Computed values

ZrMgO3 (space group R3c, #161), temperature: 300 by Boltzmann equation in PBEsol => average lattice thermal conductivity at 300 K from the Boltzmann transport equation (PBEsol) 9.70 W/(m K), smallest principal value of the PBEsol BTE lattice thermal conductivity tensor at 300 K 9.42 W/(m K), lattice thermal conductivity anisotropy κ_max/κ_min at 300 K (PBEsol, BTE) 1.09, mean relative phonon linewidth at 300 K (BTE, PBEsol) 1.66 %, interband tunnelling share of κ_lat at 300 K (Boltzmann equation, PBEsol functional) 3.90 %